Computed values

monoclinic Ga4MnMgSe8 (C2, no. 5), for T = 300 K by r2SCAN+rVV10 -> phonon frequency at 50% of cumulative κ_lat (grain size 100 nm) 45 cm-1, phonon frequency at 90% of cumulative κ_lat (grain size 100 nm) 92 cm-1
tetragonal HoAsO4 (holmium arsenate) (I41/amd, no. 141), for T = 300 K by r²SCAN -> phonon frequency at 50% of cumulative κ_lat (grain size 100 nm) 82 cm-1, phonon frequency at 90% of cumulative κ_lat (grain size 100 nm) 200 cm-1
alpha-potassium erbium tungstate, for T = 300 K by r²SCAN -> phonon frequency at 50% of cumulative κ_lat (grain size 100 nm) 64 cm-1, phonon frequency at 90% of cumulative κ_lat (grain size 100 nm) 352 cm-1
tetragonal Sr6N2Te3 (I4/mmm, no. 139), for T = 300 K by r2SCAN+rVV10 -> phonon frequency at 50% of cumulative κ_lat (grain size 100 nm) 67 cm-1, phonon frequency at 90% of cumulative κ_lat (grain size 100 nm) 323 cm-1
Y2Mn2O7 (Fd-3m), at 600 K by r2SCAN+U -> phonon frequency at 50% of cumulative κ_lat (grain size 100 nm) 91 cm-1, phonon frequency at 90% of cumulative κ_lat (grain size 100 nm) 359 cm-1
monoclinic BiYSe3 (P21/m, no. 11), for T = 600 K by r2SCAN+rVV10 -> phonon frequency at 50% of cumulative κ_lat (grain size 100 nm) 33 cm-1, phonon frequency at 90% of cumulative κ_lat (grain size 100 nm) 124 cm-1
rhombohedral YOCl (yttrium oxychloride) (R-3m, no. 166), for T = 600 K by r2SCAN+rVV10 -> phonon frequency at 50% of cumulative κ_lat (grain size 100 nm) 95 cm-1, phonon frequency at 90% of cumulative κ_lat (grain size 100 nm) 174 cm-1
tetragonal Ca5Sb3F (I4/mcm, no. 140), for T = 300 K by r2SCAN+rVV10 -> phonon frequency at 50% of cumulative κ_lat (grain size 100 nm) 53 cm-1, phonon frequency at 90% of cumulative κ_lat (grain size 100 nm) 164 cm-1
AlF3 (Im-3), at 600 K by r²SCAN -> phonon frequency at 50% of cumulative κ_lat (grain size 100 nm) 204 cm-1, phonon frequency at 90% of cumulative κ_lat (grain size 100 nm) 491 cm-1
rhombohedral TaInMg2O6 (R3, no. 146), for T = 300 K by r²SCAN -> phonon frequency at 50% of cumulative κ_lat (grain size 100 nm) 85 cm-1, phonon frequency at 90% of cumulative κ_lat (grain size 100 nm) 163 cm-1
tetragonal Dy4Na5Si4O16F (I-4, no. 82), for T = 300 K by r²SCAN -> phonon frequency at 50% of cumulative κ_lat (grain size 100 nm) 54 cm-1, phonon frequency at 90% of cumulative κ_lat (grain size 100 nm) 241 cm-1
rhombohedral TiIn2MgO6 (R3, no. 146), for T = 300 K by r²SCAN -> phonon frequency at 50% of cumulative κ_lat (grain size 100 nm) 81 cm-1, phonon frequency at 90% of cumulative κ_lat (grain size 100 nm) 158 cm-1